First-principles data

At the WC level, RhPdCuAl (F4̄3m, no. 216) shows a cell volume V of 211.8 Å³, a number of formula units Z of 4 and a volume per atom of 13.24 Å³.
According to r2SCAN meta-GGA, Mn2Fe4Al2C (P4/mmm) has a cell volume V (Z = 1) of 107.3 Å³ and a volume per atom of 11.92 Å³.
At the r2SCAN meta-GGA level, ScTaFeCo (P4mm, no. 99) shows a cell volume V of 60.28 Å³ and a number of atoms in the cell of 4.
According to r2SCAN meta-GGA, PbGeS₃ (P2₁/c, no. 14) has a cell volume V of 520.2 Å³ and a number of formula units Z of 4.
According to MACE-MPA-0 (machine-learned potential), Cu₃As₂O₈ (P1̄, no. 2) (remark: not the ground state) has a cell volume V of 171.0 Å³ and a number of atoms in the cell of 13.
According to r2SCAN meta-GGA, YNiGa (Pnma, no. 62) has a cell volume V of 213.9 Å³ and a number of atoms in the cell of 12.
According to BEEF-vdW, HfSiP₂ (Pm, no. 6) has a cell volume V of 66.43 Å³ and a number of formula units Z of 1.
At the r2SCAN meta-GGA level, CsCl-type GdAg (Pm-3m) shows a cell volume V of 48.96 Å³, a number of formula units Z of 1 and a volume per atom of 24.48 Å³.
According to r²SCAN+rVV10, La4IBrCl4 (Cm) has a cell volume V of 644.8 Å³ and a number of formula units Z of 2.
According to HSEsol, KAg₂PSe₄ (I4̄2m, no. 121) has a cell volume V (Z = 2) of 405.5 Å³.
According to SOGGA, SnTaAsO₆ (P312, no. 149) has a cell volume V (9 atoms) of 105.9 Å³ and a volume per atom of 11.77 Å³.
According to r²SCAN+U+rVV10, CuN4H12I4 (C2/m) has a cell volume V (Z = 2) of 627.5 Å³.
According to DFT (PBEsol), CuGePTe (R3m, no. 160) has a cell volume V (hexagonal axes, Z = 3) of 273.3 Å³.
At the r2SCAN meta-GGA level, TmCu₂Ge₂ (I4/mmm, no. 139) shows a cell volume V of 162.9 Å³ and a number of atoms in the cell of 10.
According to OFR2, La2Al3Si (Pmm2) has a cell volume V (Z = 1) of 142.6 Å³.
At the r2SCAN meta-GGA level, BaGa2SiSe6 (P1) shows a cell volume V of 269.3 Å³, a number of formula units Z of 1 and a volume per atom of 26.93 Å³.
At the r2SCAN meta-GGA level, CsK₂Au₃Sb₂ (R3̄m, no. 166) shows a cell volume V (hexagonal axes) of 777.5 Å³, a number of atoms in the cell of 24 and a volume per atom of 32.40 Å³.
According to HSE06 hybrid DFT, Al₃Rh₃NiPd₂Zn₃ (Imm2, no. 44) has a cell volume V (Z = 2) of 318.1 Å³ and a volume per atom of 13.26 Å³.
At the PET-MAD-S 1.6 (machine-learned potential) level, ordered Zn₀.₂₅Cd₀.₇₅Se₀.₅Te₀.₅ (Amm2, no. 38) shows a cell volume V (16 atoms) of 484.4 Å³ and a volume per atom of 30.27 Å³.
According to r2SCAN meta-GGA, TaInO2 (R-3m) has a cell volume V (hexagonal axes) of 175.9 Å³ and a number of atoms in the cell of 12.
According to PET-OMAD-S (machine-learned potential), Ag₃Cu₇ (Pmmm, no. 47) has a cell volume V of 129.5 Å³ and a number of atoms in the cell of 10.
At the SevenNet-l3i5 (machine-learned potential) level, Al₃PAs₂ (C2/m, no. 12) shows a cell volume V (12 atoms) of 212.2 Å³ and a volume per atom of 17.68 Å³.
According to OFR2, MgLu₂SnO₆ (R3̄, no. 148) has a cell volume V (hexagonal axes) of 371.4 Å³ and a number of formula units Z of 3.
At the vdW-DF2 level, monoclinic ZrO2 (P21/c) shows a cell volume V of 152.4 Å³ and a number of atoms in the cell of 12.